Computed values

formula  symmetry  case  functional  remark  energy referenced to the solution from a ferromagnetic initial guess [meV per Mn atom]
LaMn2GeSi  I4mm  spins alternating (110) planes  mBEEF  doubtful: it includes the strain energy of another functional's geometry  -51.37